Computed values

r2SCAN gives KNaSnF6 [P312] a calculated min. direct gap of 6.59 eV and a calculated Eg^SOC of 6.52 eV.
HSE06+D3 predicts that ordered Sb2Se2.25S0.75 [P-1] has a magnetic moment per atom of 0.00 Bohr magnetons per atom.
HISS predicts that CsCl-type ruthenium monosilicide [Pm-3m] (applied [110]–[001] shear of +3.38%) has a near-Fermi-level density of states (DOS, window half-width ≈ 0.2 eV) of 0.123 states/eV per atom, an energy difference ΔE with respect to the unstrained lattice of 4.145 meV per atom and a shearing stress (τ) of 3.269 GPa.
PBEsol gives LaCoNiAs2 [I-4m2] an E_f of -0.81 eV per atom.
r2SCAN shifted to the HSE06 gap gives Rb2PdF5 [P4/mmm] a long-wavelength index of refraction of 1.79, a high-frequency dielectric constant of 3.21, an optical constant n at 589 nm of 2.02, an optical birefringence (λ → ∞) of 0.671, a birefringence at a wavelength of 589 nm of 1.154 and a direct absorption onset at α = 1 μm⁻¹ of 2.99 eV.
r2SCAN+SOC predicts that holes in Ag2CdGeTe3Se [Cm] (remark: The undoped crystal's own electrons and holes change the coefficient by 10 μV/K or more up to 10¹⁸ per cm³ at 300 K, up to 10¹⁹ at 600 K and up to 10²⁰ at 900 K, and the second set's often at heavier doping and lower temperature too. Those values, of which some even have their sign reversed, hang on the gap, and on giving electrons and holes the same relaxation time. r2SCAN usually makes a gap too narrow. HSE06 gives these bands a gap of 0.50 eV) has a Seebeck coefficient at 600 K and a carrier concentration of 1e+18 cm⁻³ of -63 μV/K, a Seebeck coefficient at 600 K and a carrier concentration of 1e+19 cm⁻³ of 230 μV/K, a Seebeck coefficient at 600 K and a carrier concentration of 1e+20 cm⁻³ of 197 μV/K and a Seebeck coefficient at 600 K and a carrier concentration of 1e+21 cm⁻³ of 96 μV/K.
r2SCAN gives rocksalt manganese selenide a maximum spin moment within an atomic sphere of 4.37 μB.
PBEsol predicts that BaLi2O2 [I41/amd] has an electron band mass of 0.43 m₀.